When an orthorhombic CuTe(001)/rhombohedral KLaTe$_2$(0001) junction is calculated with r2SCAN+rVV10, the shortest film–substrate distance is 3.51 Å and the interface dipole Δ is 1.98 eV.